Simulation summary

When chalcopyrite CdGeP2 (I-42d) is calculated with SCAN, the cell volume (16 atoms) is 358.4 Å³ and the volume per atom is 22.40 Å³.
We ran PET-OMAD-S (machine-learned potential) on HgTe (P3221) and found that its conventional cell volume is 179.2 Å³ and its number of atoms in the cell is 6.
We ran DFT (PBEsol) on Zn5SeTe4 (R3m) and found that its unit cell volume (hexagonal axes) is 804.8 Å³ and its number of formula units Z is 3.
We ran r2SCAN meta-GGA on orthorhombic Ca3Pd4Sb4 (Immm) and found that its unit cell volume (22 atoms) is 487.5 Å³.